Computed values

compound  space group  method  interband imaginary permittivity ε″ at 0.5 eV  interband imaginary permittivity ε″ at 0.75 eV  interband imaginary permittivity ε″ at 1 eV  interband imaginary permittivity ε″ at 1.25 eV  interband imaginary permittivity ε″ at 1.5 eV  interband imaginary permittivity ε″ at 2 eV
orthorhombic CaLa₂Cu₂Zn₂Si₄  Immm, #71  r2SCAN  32  30  24  20  18  20